Formula; Space group; Functional; Remark; Total magnetic moment [μB per formula unit]
V2SbO6; P42/mnm, no. 136; r2SCAN+U; the magnetic order is undecided; 0.00